Computed values

Ti2ZnN MAX phase
functional: r²SCAN
shear modulus: 103 GPa
Young's modulus: 253 GPa

cubic RuAl (110) with a TaN (10-10) (P-6m2) overlayer
functional: r2SCAN+rVV10
work of separation: 3.18 J/m²
shortest distance across: 1.99 Å
contact potential: 0.633 eV

C28H30N4O2S2 (P-1)
functional: r2SCAN+rVV10
electron mass (at 13° from the normal to the ab plane): 0.79 m_e
electron mass (at 10° from a): 7.0 m_e
electron mass (at 2° from the normal to the ac plane): 26 m_e

Rb2AuBi (#63)
functional: r2SCAN+rVV10
calculated least direct gap with spin-orbit coupling: 1.29 eV

RbSrMnI5 (#15)
functional: r2SCAN+U+rVV10
energy above hull: 60 meV/atom
density: 3.88 g/cm³
formation energy with spin-orbit coupling: -1.412 eV/atom

FeTa2S6 (#8)
functional: r2SCAN+rVV10
gap slope with pressure: -17.0 meV/GPa
calculated gap slope with log volume: 0.63 eV
calculated least direct gap slope with log volume: 0.17 eV
hydrostatic bulk modulus: 37.2 GPa

HgZnSe2 (#33), Va_Zn
functional: r2SCAN+rVV10 with HSE06 band edges
transition level above valence band (+2/0): 0.17 eV
transition level below conduction band (+2/0): 0.90 eV
transition level above valence band (0/-1): 0.45 eV
transition level below conduction band (0/-1): 0.62 eV
transition level above valence band (-1/-2): 0.47 eV
transition level below conduction band (-1/-2): 0.60 eV

BaYPt2 (P4/mmm)
functional: r²SCAN
resistivity times mean free path along worst axis: 24.7 ×10⁻¹⁶ Ω m²

RbLiF2 (#15), (010) facet, top layer 2 Rb, then F, from the bulk band edges
functional: HSE06
surface electron affinity: -1.07 eV

Mg8GaAl2 (#71)
functional: r²SCAN
mean Bader charge (Mg): 1.35 e
mean Bader charge (Ga): -3.34 e
mean Bader charge (Al): -3.75 e

ScNpS3 (#63)
functional: r²SCAN
sizes of spin moments (with spin-orbit coupling, Np): 3.46 μB

MgZn2N2 (#164), +1% (0001) biaxial strain
functional: PBEsol+D3
volume: 10.7 Å³/atom

Pd5As (C2/m), (001) surface, ending in half a plane of Pd over Pd
functional: r²SCAN
tensile surface stress averaged over directions: 0.6 N/m

Ba2Mn(BO3)2 (#12)
functional: r2SCAN+U and HSE06
strongest infrared line: 1203 cm-1
strongest infrared line's intensity: 2676 km/mol
total infrared intensity: 8321 km/mol
highest polar longitudinal frequency: 1333 cm-1

tetragonal AgGaSe2 (110) on tetragonal CdSiAs2 (110)
functional: r2SCAN+rVV10 with dielectric-dependent hybrid r2SCAN band edges
remark: not checked against measurements
valence offset (film less substrate): -0.54 eV
conduction offset (film less substrate): -0.47 eV

Sn3TeSe8 (#166), Va_Sn
functional: r2SCAN+rVV10 with HSE06 band edges
remark: further charges may be stable
transition level above valence band (+2/0): 0.16 eV
transition level below conduction band (+2/0): 0.14 eV

Rb3Rh2O4 (Cmcm)
functional: r2SCAN shifted to the HSE06 gap
refractive index at long wavelengths: 2.92
electronic permittivity: 8.53
birefringence at long wavelengths: 2.145
birefringence at 589 nm: 1.087
onset of direct absorption at 1 per μm: 1.58 eV
calculated onset above band gap: 0.04 eV

CsNa3Hg (#11)
functional: r²SCAN
absorption of a small sphere in water (400 to 700 nm): 100 μm²/μm³
absorption of a small sphere in water (700 to 1350 nm): 8.0 μm²/μm³

Sr3ZnPtO6 (R-3c), Sr vacancy
functional: r2SCAN with HSE06 band edges
remark: further charges may be stable
emission width at 300 K (electron capture at charge -1): 0.55 eV

MgMnNi2C (P4/mmm)
functional: r²SCAN
nearest neighbours (Mn–C): 1.91 Å
nearest neighbours (Ni–C): 1.93 Å
nearest neighbours (Mg–Ni): 2.72 Å

wolframite InTaO4, H_i
functional: r2SCAN with HSE06 band edges
zero phonon line (hole capture at charge 0): 4.58 eV
relaxation energy (hole capture at charge 0): 0.93 eV
mean phonon energy (hole capture at charge 0): 77 meV
lower bound on the Huang Rhys factor (hole capture at charge 0): 12.2
classical barrier to nonradiative capture (hole capture at charge 0): 3.56 eV
emission peak if radiative (hole capture at charge 0): 3.64 eV

arsenopyrite-type RuSbTe
functional: r2SCAN+rVV10
shear modulus: 83 GPa
Young's modulus: 203 GPa

Y2C (#164)
functional: PET-OMAD-S (machine-learned potential)
energy relative to the R-3m structure: 8.53 meV/atom

MgBeO2 (Pna21)
functional: r²SCAN
remark: signs depend on the cell's orientation
electrons' part of the Pockels coefficient (r33): 0.46 pm/V
electrons' part of the Pockels coefficient (r51): -0.22 pm/V
electrons' part of the Pockels coefficient (r13): -0.22 pm/V
electrons' part of the Pockels coefficient (r23): -0.07 pm/V
electrons' part of the Pockels coefficient (r42): -0.07 pm/V

Hf4FePd (#124)
functional: r²SCAN
mean Bader charge (Hf): 0.92 e
mean Bader charge (Fe): -2.04 e
mean Bader charge (Pd): -1.64 e

Cr3BS6 (Pnma)
functional: r2SCAN+rVV10
density: 3.67 g/cm³
cohesive energy: 4.50 eV/atom

Bi2TeSeBr2 (#156)
functional: r2SCAN+rVV10
energy above hull: 9 meV/atom
cohesive energy: 2.79 eV/atom
density: 6.51 g/cm³
formation energy with spin-orbit coupling: -0.497 eV/atom

NbPtSi (#62)
functional: r²SCAN
density of states within about 0.4 eV of the Fermi level: 0.526 states/eV per atom

SrPtGa2Ge (Imm2)
functional: r²SCAN
resistivity times mean free path along worst axis: 20.2 ×10⁻¹⁶ Ω m²

BS (C2/m)
functional: optB86b-vdW
energy of formation: -0.44 eV/atom

Cd3Ag (Cmmm)
functional: HSE06
energy of formation: -0.03 eV/atom
observed: Cd3Ag (P63/mmc): formation enthalpy = -20 kJ/mol (298 K)

ScGaAl (#71)
functional: r²SCAN
states at the Fermi level per eV per atom of its element (Sc 3d): 0.64
states at the Fermi level per eV per atom of its element (Ga 4s): 0.024
states at the Fermi level per eV per atom of its element (Ga 4p): 0.15
states at the Fermi level per eV per atom of its element (Al 3p): 0.19